La5Ge2C2 in Pbam
functional: r²SCAN
magnetization M: 0.00 μB/atom

monoclinic NpCeRb<sub>2</sub>N<sub>4</sub> in P2/m
functional: r²SCAN
magnetization M: 0.00 μB/atom

cubic Cu<sub>7</sub>Nb in Fm-3m
functional: r2SCAN-L
magnetization M: 0.00 μB/atom

cubic Au<sub>4</sub>NaCs<sub>3</sub> in I-43m
functional: r²SCAN
magnetization M: 0.00 μB/atom

trigonal Mn<sub>2</sub>SrCsI<sub>8</sub> in P-3
functional: r2SCAN+U+rVV10
magnetization M: 0.75 μB/atom

BaAg4Al6 in P-6m2
functional: r²SCAN
magnetization M: 0.00 μB/atom

rhombohedral Al<sub>4</sub>Pt<sub>2</sub>V in R-3m
functional: r²SCAN
magnetization M: 0.36 μB/atom

monoclinic zirconium(IV) oxynitrate (ZrO(NO<sub>3</sub>)<sub>2</sub>) in P2<sub>1</sub>/m
functional: r2SCAN+rVV10
magnetization M: 0.00 μB/atom

tetragonal AgPd<sub>2</sub>Mn in P4/mmm, at 16 GPa
functional: HSEsol
magnetization M: 1.17 μB/atom

tetragonal SnCu<sub>3</sub>O<sub>4</sub> in I4mm
functional: LDA
magnetization M: 0.00 μB/atom

orthorhombic GaMn<sub>4</sub>V<sub>3</sub> in Pmmm
functional: r²SCAN
remark: doubtful
magnetization M: 0.53 μB/atom

monoclinic AlNiF<sub>6</sub> in C2/m
functional: r²SCAN
magnetization M: 0.12 μB/atom